{"compound": "monoclinic Na2Mn(SeO4)2·2H2O", "space_group": "P2_1/c, monoclinic", "method": "r2SCAN+U shifted to the HSE06 gap", "direct optical absorption onset E_onset at 1 μm⁻¹ [eV]": 4.89, "calculated E_onset − Eg [eV]": 0.80, "direct optical absorption onset E_onset at 10 μm⁻¹ [eV]": 5.47, "absorption coefficient at 589 nm from direct transitions [per μm]": 0.00, "limiting efficiency of a 0.5-micrometre-thick solar cell based on the direct absorption spectrum [%]": 0.0}
{"compound": "monoclinic ordered Sr0.5Ca0.5Ga2O4", "space_group": "P2_1, monoclinic", "method": "r2SCAN meta-GGA", "crystal density [g/cm3]": 4.56, "ΔE vs. competing phases [meV/atom]": 9, "crystal binding energy relative to isolated atoms [eV atom⁻¹]": 5.13}
{"compound": "hexagonal C2PSV4", "space_group": "P-6m2, hexagonal", "method": "SevenNet-l3i5 (machine-learned potential)", "formation energy [eV atom⁻¹]": -0.7}
{"compound": "orthorhombic B4VW2", "space_group": "Immm, orthorhombic", "method": "r2SCAN meta-GGA", "net spin moment [μ_B/atom]": 0.0}
{"compound": "orthorhombic CuIn4IrSc2", "space_group": "Amm2, orthorhombic", "system": "193Ir Mössbauer spectroscopy", "method": "r2SCAN meta-GGA", "Ir IS vs. Ir metal [mm/s]": -0.14}
{"compound": "triclinic Cl2CsN2O6", "space_group": "P-1, triclinic", "method": "r2SCAN meta-GGA", "electronic density of states at the Fermi level N(EF) [per eV per atom]": 0.50}
{"compound": "BaPbI", "space_group": "R-3m", "method": "r2SCAN+rVV10", "exfoliation energy per unit area [meV Å⁻²]": 10.5, "exfoliation energy per atom [meV/atom]": 37, "single-layer work function Φ [eV]": 4.68, "layer height h from lowest to highest nucleus [Å]": 9.22, "layer strain upon isolation from the bulk [%]": -0.4}
{"compound": "Gd2SeI2", "space_group": "R-3m", "method": "r2SCAN+rVV10", "G [GPa]": 13, "Young's modulus of elasticity [GPa]": 34}